Computed values

orthorhombic PtInGa2 (Cmcm)
functional: r²SCAN
bandwidth of hyperbolic dispersion: 0.00 eV
average interband dielectric loss factor ε″ over the 800–2500 nm band: 39